First-principles data

We ran r2SCAN+rVV10 on Co$_3$TiS$_5$ (cobalt titanium sulfide) (space group Cm) and found that its maximum magnetic moment on an individual atom is 1.93 μB, its magnetic polarization J is 0.00 T, its abs(P(E$_F$)) is 0.00 % and its energetic preference for ferromagnetism over the lowest-lying alternative ordering is -136 meV per magnetic atom.
We ran r2SCAN on NbPd$_3$ in contact with InP (001) and found that its γ$_{int}$ is 0.34 J/m^2.
When La$_2$PtAl$_6$Ge$_4$ (lanthanum platinum aluminum germanide) (space group R$\bar{3}$m) is calculated with r2SCAN (remark: metallic, and in good metals electrons carry most of the heat), the bulk-to-shear modulus ratio is 1.71, the longitudinal acoustic velocity is 5.20 km/s, the shear sound velocity is 2.98 km/s, the average sound velocity is 3.31 km/s, the Debye temperature T$_D$ is 356 K and the minimum lattice thermal conductivity is 0.81 W/m·K.
We ran r2SCAN + SOC on Mo$_3$FeNiN (molybdenum iron nickel nitride) (space group P2$_1$3) and found that its spin magnetization is 0.44 T.
When Ba6PtS5 (space group C2/m) (at 300 K) is calculated with r2SCAN+rVV10, the lattice thermal conductivity along the a axis within a single 100 nm grain is 2.0 W/m·K, the lattice thermal conductivity along the b axis within a single 100 nm grain is 1.8 W/m·K and the intragrain lattice thermal conductivity along c for a grain size of 100 nm is 2.1 W/m·K.
We ran r2SCAN on the Zr-Nb-Ga compound ZrNbGa (space group I4/mmm) and found that its bulk modulus K is 139 GPa.
When BiSnSe (bismuth tin selenide) (space group Cm) is calculated with r2SCAN+rVV10, the imaginary part of the interband dielectric function at 0.5 eV is 58, the imaginary part of the interband dielectric function at 0.75 eV is 37, the imaginary part of the interband dielectric function at 1 eV is 31, the imaginary part of the interband dielectric function at 1.25 eV is 22, the imaginary part of the interband dielectric function at 1.5 eV is 20 and the imaginary part of the interband dielectric function at 2 eV is 24.
We ran SevenNet-0 (machine-learned potential) on GdSH (space group P4/nmm) and found that its mean atomic volume is 16.1 Å³/atom.
When HgCd$_2$O$_3$ (mercury cadmium oxide) (space group Imm2) is calculated with r2SCAN + SOC (remark: The undoped crystal's own electrons and holes change the coefficient by 10 μV/K or more up to 10²⁰ per cm³ at 300 K, up to 10²⁰ at 600 K and up to 10²¹ at 900 K, and the second set's often at heavier doping and lower temperature too. Those values, of which some even have their sign reversed, hang on the gap, and on giving electrons and holes the same relaxation time. r2SCAN usually makes a gap too narrow. HSE06 gives these bands a gap of 0.29 eV), the intrinsic S$_{aa}$(300 K) is -87 μV/K, the intrinsic S$_{aa}$(600 K) is -54 μV/K, the intrinsic S$_{aa}$(900 K) is -42 μV/K, the intrinsic b-axis thermopower at 300 K is -102 μV/K, the intrinsic b-axis thermopower at 600 K is -73 μV/K and the intrinsic b-axis thermopower at 900 K is -63 μV/K.
We ran r2SCAN on Cd3Te2Se (space group Cm) and found that its mean atomic volume is 33.0 Å³/atom.
We ran r2SCAN+rVV10 with HSE06 band edges on Tb on Nd's site in TlNdS2 (space group R-3m) (in the growth that favours it most) and found that its defect formation energy with E$_F$ halfway between the VBM and CBM is 0.04 eV.
We ran r2SCAN on the Mg-Ag-Ga compound Mg$_2$Ag$_3$Ga$_2$ (space group Immm) and found that its EFG tensor eigenvalue V$_{zz}$ for Mg is -0.30 ×10²¹ V/m², its Mg quadrupolar asymmetry parameter η$_Q$ is 0.05, its absolute value of the nuclear quadrupole coupling constant of magnesium is 1.45 MHz, its frequency of the uppermost Mg NQR line is 0.434 MHz, its EFG tensor eigenvalue V$_{zz}$ for Ga is 7.82 ×10²¹ V/m² and its Ga quadrupolar asymmetry parameter η$_Q$ is 0.47.